Computed values

cubic La₂Hf₂O₇(110)/monoclinic Ga₂Se₃(010) interface
functional: r2SCAN+rVV10 with HSE06 band edges
valence offset (film less substrate): -2.11 eV
conduction offset (film less substrate): 1.74 eV

Mg2VO3 in I4/mmm
functional: HSE06
theoretical band gap: 2.52 eV

C₁₃H₁₅Cl₄NO₄ in P2₁
functional: r2SCAN+rVV10
field gradient Vzz (N): 1.91 ×10²¹ V/m²
field gradient's asymmetry (N): 0.26
quadrupole coupling size (N): 0.945 MHz
highest NQR line (N): 0.771 MHz

SnAuAs in C2
functional: r2SCAN
formation energy: -0.11 eV per atom